DFT results

Sc<sub>2</sub>Ir<sub>5</sub>AlSi<sub>2</sub> (P4/mbm, tetragonal) / r2SCAN meta-GGA / average interband ε₂ between 800 and 2500 nm: 22
half-Heusler YNiBi (F-43m, cubic) / r2SCAN meta-GGA / mean Bader basin volume V<sub>Bader</sub> of Y: 16.1 Å^3 / mean Bader basin volume V<sub>Bader</sub> of Ni: 18.2 Å^3 / mean Bader basin volume V<sub>Bader</sub> of Bi: 32.8 Å^3